SiSbSe₃ in R3̄, 2D sheet, 2 layers by SevenNet-0+D3(BJ) (machine-learned potential) => cleavage energy 0.4 J/m²
HfSeTe in Pm, 2D sheet, 1 layer by rVV10 => cleavage energy 0.4 J/m²